Computed values

Within DFT-r2SCAN, alpha-quartz GeO2 (space group P3121) is found to have a volume of the unit cell of 122.5 Å³, a number of formula units Z of 3 and a volume per atom of 13.61 Å³.
Within DFT-r2SCAN, Hf3Sn2N2 (space group R-3m, #166) is found to have a volume of the unit cell (hexagonal axes, Z = 3) of 343.1 Å³.
Within DFT-r2SCAN, Ni6MnFe2Si3O16 (space group R3m) is found to have a volume of the unit cell (hexagonal axes, 84 atoms) of 812.3 Å³.
Within DFT-PBE, ErFe4Sb12 (space group Im-3, #204) is found to have a volume of the unit cell (Z = 2) of 769.4 Å³ and a volume per atom of 22.63 Å³.
Ca2GaSn (space group P4/mmm, #123) was studied in DFT-PBEsol, where its volume of the unit cell (Z = 1) equals 102.7 Å³ and its volume per atom equals 25.67 Å³.
Within rev-vdW-DF2, Zr2TiS6 (space group C2/m, #12) is found to have a volume of the unit cell of 382.2 Å³, a number of formula units Z of 2 and a volume per atom of 21.24 Å³.
Within DFT-r2SCAN, CsCl-type TiRu is found to have a volume of the unit cell of 28.92 Å³ and a number of formula units Z of 1.
Within DFT-r2SCAN, Zr8Pb3C7 (space group P-6m2) is found to have a volume of the unit cell (36 atoms) of 585.4 Å³.
Within DFT-PBEsol, Al2Cu (space group Pmmm, #47) is found to have a volume of the unit cell (Z = 2) of 85.93 Å³.
C7H7BBr2O4 (space group P-1) was studied in r2SCAN+rVV10, where its volume of the unit cell equals 499.4 Å³ and its number of atoms in the cell equals 42.
Within DFT-r2SCAN, Na3Ta8N12 (space group C2/m, #12) is found to have a volume of the unit cell of 526.7 Å³, a number of atoms in the cell of 46 and a volume per atom of 11.45 Å³.
MnPaO3 (space group R-3c, #167) was studied in r2SCAN+U, where its volume of the unit cell (hexagonal axes, 30 atoms) equals 444.6 Å³.
SrPt2SnGe (space group P4/nmm, #129) was studied in PET-OMAD-S (machine-learned potential), where its volume of the unit cell (Z = 2) equals 208.2 Å³.
LaRhIrGa2 (space group P4/nmm, #129) was studied in DFT-r2SCAN, where its volume of the unit cell (Z = 2) equals 188.8 Å³.
Fe5Si2Ge (space group I4/mmm, #139) was studied in DFT-PBEsol, where its volume of the unit cell equals 172.0 Å³ and its number of formula units Z equals 2.
Within PET-OMat-S (machine-learned potential), RuCoAl2 (space group Fm-3m) is found to have a volume of the unit cell of 202.3 Å³, a number of atoms in the cell of 16 and a volume per atom of 12.65 Å³.
Within PET-OMat-S (machine-learned potential), smithsonite (ZnCO3) (space group R-3c) is found to have a volume of the unit cell (hexagonal axes, Z = 6) of 294.4 Å³.
Pd2Ge (space group P63/mmc, #194) was studied in DFT-PBE, where its volume of the unit cell (6 atoms) equals 92.02 Å³.
Within DFT-r2SCAN, Sc4GaO (space group Cmcm, #63) is found to have a volume of the unit cell of 423.6 Å³ and a number of atoms in the cell of 24.
Ni2AuCuSn4 (space group P-3m1, #164) was studied in DFT-r2SCAN, where its volume of the unit cell (Z = 1) equals 148.9 Å³.
Ta4FeGa (space group P3m1, #156) was studied in DFT-r2SCAN, where its volume of the unit cell equals 97.98 Å³ and its number of atoms in the cell equals 6.
Tb3ReB7 (space group Cmcm, #63) was studied in DFT-r2SCAN, where its volume of the unit cell (44 atoms) equals 527.6 Å³.
Within DFT-r2SCAN, Sc2RhAu (space group P4/mmm, #123) is found to have a volume of the unit cell of 71.86 Å³ and a number of formula units Z of 1.
Within DFT-r2SCAN, Ga3PAs2 (space group Imm2) is found to have a volume of the unit cell (12 atoms) of 264.9 Å³ and a volume per atom of 22.08 Å³.
TaPtZn2 (space group P4mm) was studied in DFT-r2SCAN, where its volume of the unit cell equals 59.82 Å³ and its number of atoms in the cell equals 4.
Within r2SCAN+D3(BJ), MoW3Te8 (space group Pm, #6) is found to have a volume of the unit cell of 312.2 Å³ and a number of formula units Z of 1.
K3PS2Se2 (space group Fmm2) was studied in DFT-PBE, where its volume of the unit cell equals 982.3 Å³ and its number of atoms in the cell equals 32.
BaPb9W10O40 (space group I-4, #82) was studied in DFT-r2SCAN, where its volume of the unit cell (120 atoms) equals 1828 Å³ and its volume per atom equals 15.23 Å³.
HfTiSi2O8 (space group Immm, #71) was studied in DFT-HSE06, where its volume of the unit cell equals 229.9 Å³ and its number of atoms in the cell equals 24.
Within r2SCAN+D3(BJ), ScHI2 (space group R3m) is found to have a volume of the unit cell (hexagonal axes, 12 atoms) of 284.5 Å³.
Ga5C3N (space group P63mc, #186) was studied in DFT-PBEsol, where its volume of the unit cell equals 218.1 Å³ and its number of atoms in the cell equals 18.
Within DFT-PBEsol, Ti4VC2N3 (space group R3m) is found to have a volume of the unit cell (hexagonal axes, 30 atoms) of 280.9 Å³ and a volume per atom of 9.364 Å³.